At the r2SCAN level, K1 Ni2 Sb2 [I4/mmm, tetragonal] shows a total magnetic moment of 0.00 μB per formula unit.

According to r2SCAN, O3 Pt2 [P2/m, monoclinic] has a total magnetic moment of 0.00 μB/formula unit.

According to r²SCAN+rVV10, Br1 Cl4 Cs1 [P-1, triclinic] has a net magnetic moment of 0.00 μB per formula unit.

At the r2SCAN level, Be1 Pt2 [Fm-3m, cubic] shows a net magnetic moment of 0.00 μB per formula unit.

At the r2SCAN level, Ti4ON [P-3m1] shows a net moment per formula unit of 0.00 μB.

According to r²SCAN+rVV10, rhombohedral AgSbTe2 has a magnetic moment per formula unit of 0.00 μB.

According to LDA, Cs2 F4 Mn1 [I4/mmm, tetragonal] (remark: not the ground state) has a total magnetic moment of 5.00 μB per formula unit.

At the r²SCAN+rVV10 level, Tl2Cu2SiS4 [Ccce] shows a net magnetic moment per formula unit of 0.00 μB.

At the r2SCAN level, Ni2UO6 [P312] shows a total spin moment per formula unit of 2.00 μB.

According to rSCAN, Rb2ZnNiCl6 [P-3m1] (remark: another spin order may be lower) has a net moment per formula unit of 2.0 μB.

According to HSE06, Co1 Cu3 Ni1 [Imm2, orthorhombic] (remark: another spin order may be lower) has a net moment of 2.62 μB/formula unit.

At the r2SCAN level, Ca7Mn16BeAs16 [Pm] shows a magnetic moment per formula unit of 0.00 μB.

At the PBEsol level, F6 Mn1 Na1 V1 [P312, trigonal] (remark: another spin order may be lower) shows a total spin moment of 7.00 μB/formula unit.

According to HSE06, Li4(CN2)F2 [R-3m] has a net moment of 0.00 μB/formula unit.

At the r²SCAN+U+rVV10 level, Fe2NBr3 [Immm] shows a magnetic moment per formula unit of 0.00 μB.

At the r²SCAN+rVV10 level, BiO [R-3m] shows a total magnetic moment of 0.00 μB/formula unit.